First-principles data

formula	symmetry	method	result
tetragonal Zn$_3$HgTe$_4$	I$\bar{4}$2m	PET-OMAD-S+D3(BJ) (machine-learned potential)	cell volume V 454.5 Å³; number of formula units Z 2
Ag2F5	C2/m	r2SCANh	unit cell volume 230.6 Å³; number of atoms in the cell 14
tetragonal Ag$_3$Pt$_2$	I4/mmm	optB88-vdW	cell volume 166.9 Å³; number of formula units Z 2
tetragonal PdVGe	P4/nmm	DFT (r2SCAN)	unit cell volume 89.12 Å³; number of atoms in the cell 6
orthorhombic Al$_5$ZrHfSi	Imm2	DFT (r2SCAN)	unit cell volume (Z = 2) 266.4 Å³; volume per atom 16.65 Å³
monoclinic Zn$_2$RuLa$_8$	C2/m	DFT (r2SCAN)	unit cell volume 680.9 Å³; number of atoms in the cell 22
C49 ZrSi$_2$	-	TPSS	unit cell volume (12 atoms) 198.3 Å³
W2SSeTe2	P3m1	rev-vdW-DF2	cell volume 132.3 Å³; number of formula units Z 1
MoNbSe4	P-6m2	PBE+D3(BJ)	unit cell volume (Z = 1) 122.0 Å³
trigonal Sr$_6$N$_3$Cl$_2$F	P$\bar{3}$m1	DFT (r2SCAN)	cell volume V 259.0 Å³; number of formula units Z 1; volume per atom 21.58 Å³
Na3Rh3SnO8	R-3m	DFT (r2SCAN)	unit cell volume (hexagonal axes) 531.9 Å³; number of atoms in the cell 45
LiBaLaTeO6	F-43m	DFT (r2SCAN)	unit cell volume (Z = 4) 512.0 Å³